When RhSbTe (Pca2<sub>1</sub>, no. 29) is calculated with r2SCAN, the nearest-neighbour Rh–Sb distance is 2.65 angstrom and the nearest-neighbour Rh–Te distance is 2.69 angstrom.
When the (11-20) surface of MgZn<sub>2</sub>O<sub>3</sub> (P6<sub>3</sub>mc, no. 186) is calculated with r2SCAN, the surface formation energy is 1.28 J m-2.